DFT results

amorphous Ta68Hf18Y14 oxide / r2SCAN with HSE06's shift (remark: a learned potential made the glass) / computed optical band gap (Tauc): 4.683 eV / n at 633 nm: 2.077
niobium carbide (100) on a terbium(0001) substrate / r2SCAN+rVV10 / ideal work of separation: 2.91 J/m² / shortest film–substrate distance: 2.44 Å / contact potential difference Φ(NbC) − Φ(Tb): 0.346 eV
Mn₅Pt (space group Pmmm) / TPSS (remark: doubtful: it includes the strain energy of another functional's geometry) / formation energy: 0.04 eV atom⁻¹
Ba2ZnTeSe5 (space group Cmc21) / r2SCAN+rVV10 shifted to the HSE06 gap / refractive index for 589 nm light polarised parallel to the a-axis: 5.15 / refractive index at 589 nm for light polarized along b: 3.52 / refractive index n_c at 589 nm: 3.85